crystal  symmetry  method  conventional cell volume [Å³]  number of atoms in the cell
Ca2SnO4  Pbam, orthorhombic  r2SCAN+rVV10  180.6  14